Calculated properties

compound & space group & functional & remark & formation energy [eV/atom] \\
\hline
CaPd2Zn4 & P42/mnm & r²SCAN & - & -0.51 \\
WC-type hafnium monosulfide & - & r²SCAN & - & -1.71 \\
trigonal Eu1 Nb2 O9 Ra3 & P3̄m1 & r²SCAN & - & -3.14 \\
trigonal As3 Ga2 In4 P3 & P3m1 & rSCAN & doubtful: it includes the strain energy of another functional's geometry & -0.38 \\